First-principles data

* ordered CdSe0.25S0.75 [R3m]: r2SCAN+rVV10 and r2SCAN electron Frohlich coupling 0.479, electron polaron binding 16 meV, electron polaron mass 0.15 m_e, hole Frohlich coupling 1.29, hole polaron binding 44 meV, mean longitudinal polar phonon 34 meV
* Fr4CdAs2 [R-3m]: hybrid DFT (HSE06) calculated band gap 0.8 eV
* HfZrNi [Fmmm]: DFT (r2SCAN) interband ε2 (0.5 eV) 116, interband ε2 (0.75 eV) 85, interband ε2 (1 eV) 57, interband ε2 (1.25 eV) 44, interband ε2 (1.5 eV) 35, interband ε2 (2 eV) 22
* Co6BGa2 [P-62m], magnetic ordering: ferromagnetic: DFT-PBEsol lattice constant a 6.404 Å, lattice constant c 2.676 Å, density 8.803 g/cm³, mean distance to the nearest neighbour 2.237 Å
* RbCdZrF7 [Cmcm], electrons: r2SCAN with spin–orbit coupling highest power factor over relaxation time (300 K) 3.2 ×10¹⁰ W/(m K² s), highest power factor over relaxation time (600 K) 8.7 ×10¹⁰ W/(m K² s), highest power factor over relaxation time (900 K) 13 ×10¹⁰ W/(m K² s)
* Nb3Ru3Pd2 [Pmmm]: DFT (r2SCAN) shear modulus 102 GPa, Young's modulus 269 GPa, Poisson ratio 0.31, density 10.8 g/cm³, hydrostatic bulk modulus 238 GPa, universal anisotropy index 0.40
* Al3BN3Sb [Amm2]: DFT (r2SCAN) formation energy -0.7 eV per atom
* Ba2Fe2As2N [C2/m]: DFT (r2SCAN) mean spins with what they induce (Fe) 3.48 μB
* K2Mg3SiP4 [C222]: DFT (r2SCAN) volume 24 Å³ per atom
* LaCr2SiGeC [P4mm]: rev-vdW-DF2 (remark: doubtful: it includes the strain energy of another functional's geometry) energy of mixing from LaCr2Si2C and LaCr2Ge2C in the P4/mmm structure 10.38 meV/atom
* C2H2ClN3 [Pca2_1]: r2SCAN+rVV10 mean Bader charge (C) 1.15 e, mean Bader charge (H) 0.36 e, mean Bader charge (N) -0.95 e, mean Bader charge (Cl) -0.17 e
* PbCrF5 [C2/c]: r2SCAN+U sizes of spin moments (with spin-orbit coupling, Cr) 2.38 μB
* SrTeO3 [R-3]: r2SCAN with spin–orbit coupling valence spin splitting 0.00 meV, valence spin splitting coefficient α 0.00 eV Å, conduction spin splitting 0.00 meV, conduction spin splitting coefficient α 0.00 eV Å
* CaAgAuSi2 [I-4m2]: DFT (r2SCAN) resistivity times mean free path along worst axis 16.8 ×10⁻¹⁶ Ω m²
* FrICl2 [R-3m]: r2SCAN+rVV10 electron effective mass 1.00 electron masses
* TiRuPt [Amm2]: DFT (r2SCAN) resistivity times mean free path along worst axis 21.1 ×10⁻¹⁶ Ω m²
* Sr2RhO4 [I4/mmm]: DFT (r2SCAN) (remark: has imaginary modes; without LO-TO splitting) highest zone-center phonon 625 cm⁻¹
* ordered AlP0.6Sb0.4 [Imm2]: PET-OMAD-S (machine-learned potential) formation energy -0.3 eV per atom
* SrSb2S4 [Cmcm]: r2SCAN+rVV10 mean Bader basin volume (Sr) 19.0 Å³, mean Bader basin volume (Sb) 19.8 Å³, mean Bader basin volume (S) 28.3 Å³
* LiMoO2(AsO4) [P2_1]: DFT (r2SCAN) nearest neighbours (As–O) 1.67 Å, nearest neighbours (Mo–O) 1.68 Å, nearest neighbours (Li–O) 1.95 Å
* Ba2NiRhSn4 [Amm2]: DFT (r2SCAN) mean interband ε2 from 800 to 2500 nm 20
* InGa6P7 [Imm2], +0.8% biaxial strain in the (001) plane: DFT-PBEsol lowest optical phonon at the zone centre (negative if imaginary) 58.11 cm⁻¹, mean electronic relative permittivity 10.89, long-wavelength refractive index (mean over directions) 3.300
* Ca3LaIr [C2/m]: DFT (r2SCAN) electrons per atom (filled shells, La 5d) 2.5, band centre from the Fermi level (filled shells, La 5d) -1.79 eV, electrons per atom (filled shells, La 4f) 0.2, band centre from the Fermi level (filled shells, La 4f) -2.43 eV, electrons per atom (filled shells, Ir 5d) 8.4, band centre from the Fermi level (filled shells, Ir 5d) -2.65 eV
* MgMn4P2 [Cmmm]: DFT (r2SCAN) interband ε2 (3 eV) 15, interband ε2 (5 eV) 9.6